First-principles data

formula & space group & functional & bulk modulus K [GPa] \\
\hline
triclinic K$_{2}$Cd$_{4}$MnO$_{4}$(ClO$_{4}$)(OH)$_{8}$ & P$\bar{1}$ & r2SCAN & 31 \\
trigonal Mn$_{2}$Ga$_{3}$ & P$\bar{3}$m1 & r2SCAN & 79 \\
rhombohedral BaPdAgCd & R3m & MACE-MPA-0 (machine-learned potential) & 36 \\
cubic Tb$_{6}$Mn$_{23}$ & Fm$\bar{3}$m & r2SCAN & 67 \\